Calculated properties

| Formula | Symmetry | Functional | Remark | Result |
|---|---|---|---|---|
| Zr3Te (100)/CaF2 (110) contact | - | r2SCAN+rVV10 with HSE06 band edges | this method failed a lab check: a barrier's change between two metals on one substrate | n-type barrier height 2.10 eV; p-type barrier height 7.39 eV |
| Tb4N2Te3 | No. 52 | r2SCAN+rVV10 | - | hole effective mass along the b axis 0.17 mₑ; hole eff. mass (c direction) 1.2 mₑ; hole eff. mass (a direction) 2.3 mₑ |